| Compound | Space group | System | Functional | Formation enthalpy [eV per atom] |
|---|---|---|---|---|
| BiNaSe2 | R-3m | - | r²SCAN+rVV10 | -0.86 |
| AlMgBa | Pnma | - | r2SCAN | -0.14 |
| HfRhZnAl | F-43m | - | r2SCAN | -0.66 |
| PbRa3S4 | Pmmm | - | r²SCAN+rVV10 | -1.85 |
| HfCrAs2 | P-3m1 | - | optPBE-vdW | -0.56 |
| PbSnTi6 | F4_132 | 2 + 2 superlattice | r²SCAN+rVV10 | -0.26 |
| Co2FeY2 | Cmce | - | r2SCAN | -0.06 |
| Sn3Ag4Ba2Sb | P-4m2 | - | r2SCAN | -0.43 |
| Cd2Mg2S3Se | R3m | - | r2SCAN | -1.21 |
| TaGe2 | P6222 | - | r2SCAN | -0.20 |
| Ag3CuMg4Sb4 | P-43m | - | PBEsol | -0.26 |
| PtNb4S8 | P63/mmc | - | r2SCAN | -1.14 |
| Sr3CaTi4O12 | Im-3m | - | HSE06 | -3.26 |
| IrLa2Te | R-3m | - | PET-OMat-S (machine-learned potential) | -1.16 |
| LiAsF6·3H2O | P6_3mc | - | r²SCAN+rVV10 | -1.81 |
| Pt2Pd2RhFe | Pmc2_1 | - | r2SCAN | -0.18 |